First-principles data

| formula | symmetry | system | functional | hole deformation potential [eV] |
|---|---|---|---|---|
| RbCaAs | P63/mmc | temperature: 900, bands: hse06, carriers: holes, doping: 19 | strained cells' levels (r²SCAN, without spin-orbit coupling) | 1.2 |
| monoclinic Sr5P8 | C2/m | - | strained cells' levels (r²SCAN, without spin-orbit coupling) | 2.1 |
| hexagonal HfI2 | P6_3/mmc | temperature: 600, bands: hse06, carriers: holes, doping: 19 | strained cells' levels (r²SCAN, without spin-orbit coupling) | 1.1 |